Formula; Symmetry; Theory; Remark; Result
Ag₂IrF₆; C2/m, #12; DFT-r2SCAN; -; total magnetic moment 1.00 μB/formula unit
RuCl₂F₆; R3̄, #148; DFT-r2SCAN; another spin order may be lower; total spin moment 2.00 μB per formula unit
NaRaP; P63/mmc; DFT-r2SCAN; -; M_tot per f.u. 0.00 Bohr magnetons
CoTi3V4S14; P3; DFT-r2SCAN; -; total magnetic moment 3.00 μB/formula unit
MnGaO₃; P6₃/mmc, #194; SCAN+rVV10; another spin order may be lower; total magnetic moment per formula unit 4.0 μB
lithium metaborate; Cc, #9; DFT-r2SCAN; -; magnetic moment per formula unit 0.00 μB
Mg3Mn3Al7; P63/mmc; DFT-PBE; -; magnetic moment 0.00 μB/formula unit
Tl2CuHgCl6; C2/m; r2SCAN+rVV10; -; magnetic moment 0.00 μB/formula unit
TlHoF₄; Cmcm, #63; DFT-r2SCAN; 4f moments left out; total magnetic moment per formula unit 0.00 μB
BaNi₅Ge₃; Cmcm, #63; DFT-r2SCAN; -; magnetic moment per formula unit 0.00 μB
antiperovskite Ce₃AlN; -; DFT-r2SCAN; the magnetic order is undecided; total spin moment 2.69 μB/formula unit
cubic BaFeO3; Pm-3m; PBEsol+U; -; net magnetic moment 4.18 μB/formula unit
IrBr₂F₄; C2/m, #12; DFT-r2SCAN; -; total spin moment per formula unit 0.00 μB
A15 niobium-three-tin; Pm3̄n, #223; DFT-HSE06; -; magnetic moment 0.73 μB/formula unit
rubidium cobalt trifluoride; Pm3̄m, #221; DFT (LDA); in its own antiferromagnetic order; total spin moment 0.00 μB per formula unit
zinc-blende CdTe; F-43m; DFT-HSE06; -; total spin moment per formula unit 0.00 μB
Cr₆Ga₂GeCN₂; R3̄m, #166; DFT-r2SCAN; the magnetic order is undecided; magnetic moment per formula unit 0.00 μB
olivine-type Mn2SiS4; Pnma; DFT-r2SCAN; -; magnetic moment 0.00 μB per formula unit
potassium silyl; R3m, #160; DFT-r2SCAN; -; net moment 0.00 μB/formula unit
caesium triiodide; R3̄m, #166; r2SCAN+rVV10; -; total spin moment per formula unit 0.00 μB
MnPd₆Ge; P4/mmm, #123; DFT-r2SCAN; -; net magnetic moment 4.91 μB per formula unit
Mn₂Rh₃Ge; P6₃/mmc, #194; HSE12s; not the ground state; net moment per formula unit 9.31 μB
HfMnAu₄; P4/mmm, #123; MS-B86bl; -; net magnetic moment 4.14 μB per formula unit
niobium diphosphide; C2/m, #12; r2SCAN+rVV10; -; total magnetic moment per formula unit 0.00 μB